First-principles data

Task: estimate the PET-OMat-S (machine-learned potential) result for hexagonal LaPdSi (lanthanum palladium silicide) in P6$_3$/mmc.
Answer: cell volume 135.6 Å³ and number of atoms in the cell 6

Q: What does GGA-PBEsol give for cubic elemental tin in Ia$\bar{3}$?
A: The cell volume (16 atoms) is 502.4 Å³ and the volume per atom is 31.40 Å³.

Task: estimate the OFR2 result for MoCuAl4 in I4/mmm.
Answer: cell volume (Z = 2) 208.1 Å³

Task: estimate the r2SCAN meta-GGA result for SiGa in I-4m2.
Answer: cell volume (Z = 2) 67.25 Å³ and volume per atom 16.81 Å³

Task: estimate the r2SCAN meta-GGA result for orthorhombic Y$_4$SeS$_3$ in Cmmm.
Answer: cell volume 349.5 Å³ and number of atoms in the cell 16

Q: What does rMS-RPBEl give for tetragonal SnGe$_7$ (tin germanide) in P$\bar{4}$m2?
A: The cell volume (8 atoms) is 199.3 Å³.

Task: estimate the r2SCAN meta-GGA result for orthorhombic Rh-Ir compound Rh$_2$Ir in Immm.
Answer: cell volume 83.16 Å³ and number of atoms in the cell 6

Q: What does r2SCAN meta-GGA give for VGa3Sn in R-3m?
A: The cell volume (hexagonal axes, 15 atoms) is 300.3 Å³.

Task: estimate the r2SCAN meta-GGA result for Ta2WCN2 in Amm2.
Answer: cell volume 136.2 Å³, number of formula units Z 2 and volume per atom 11.35 Å³

Q: What does GGA-PBE give for Sr3SnN in Pm-3m?
A: The cell volume is 145.4 Å³ and the number of atoms in the cell is 5.

Q: What does r2SCAN+rVV10 give for Rb2AgAsS4 in P-1?
A: The cell volume (16 atoms) is 439.0 Å³.

Q: What does mBEEF give for cubic Mg-Cu-Cd compound MgCu$_2$Cd in Fm$\bar{3}$m?
A: The cell volume is 245.4 Å³ and the number of formula units Z is 4.